Calculated properties

Crystal & Space group & Functional & Density of states at the Fermi energy [per eV per atom] \\
\hline
Ni3Zn2In & P4/mmm & r²SCAN & 0.55 \\
PtCuSi & Pnma & r²SCAN & 0.28 \\
La2Ni3AgSn4 & P-4m2 & r²SCAN & 0.50 \\
Ca2Pt & Fm-3m & r²SCAN & 0.22 \\
NaCl-type thorium monosulphide & - & r²SCAN & 0.63 \\
Sc₈P₃NS₄ & R-3m, #166 & r²SCAN & 0.35 \\
Rh₂AsTe & P4mm, #99 & r²SCAN+rVV10 & 0.32 \\
Ag3ZnIn & P-1 & r²SCAN & 0.23 \\
La2Pd4AgAs3 & P-4m2 & r²SCAN & 0.38 \\
TaMnFe & Imma, #74 & r²SCAN & 0.51 \\
CaBiMn₂O₆ & Pmn2₁, #31 & r²SCAN+U & 0.16 \\
NbAs & P-6m2 & r²SCAN & 0.18 \\
ZrFeNiSi₂ & I-4m2, #119 & r²SCAN & 0.45 \\
Y₃Ag₂Zn₂ & C2/m, #12 & r²SCAN & 0.56 \\
Sc4Al3Si & Pmm2 & r²SCAN & 0.78 \\
PtAu₂Zn₇ & P3m1, #156 & r²SCAN & 0.26 \\
EuMnNH2 & P4/mmm & r²SCAN & 0.44 \\
SrPtBi & P-6m2, #187 & r²SCAN+rVV10 & 0.44 \\
Ba₂Pd₄In₃Sb & P-4m2, #115 & r²SCAN & 0.42 \\
Sr2PdPt3Bi4 & P-4m2 & r²SCAN+rVV10 & 0.49 \\
Y2Sc3Ga4 & P21/c & r²SCAN & 0.53 \\
CuAmBr₆ & C2/m, #12 & r²SCAN+U+rVV10 & 0.18 \\
Cu₆ZnSi & P-6m2, #187 & r²SCAN & 0.29 \\
NiRuTe4 & P21/c & r²SCAN & 0.088 \\
Ca₃Pt₈Ga & R3m, #160 & r²SCAN & 0.43 \\
Ta₄Cr & I4/m, #87 & r²SCAN & 1.05 \\
Ti3NiAl2C & Fd-3m & r²SCAN & 0.81 \\
ScRh4Sn3 & I4/mmm & r²SCAN & 0.52 \\
RuRh₅Pt₂ & I4/mmm, #139 & r²SCAN & 1.10 \\
Sc₂NbRu₃ & Cmmm, #65 & r²SCAN & 0.29 \\
CrCo2InC & P4/mmm & r²SCAN & 0.59 \\
Sr₃Cu₄Ga₄ & Immm, #71 & r²SCAN & 0.52 \\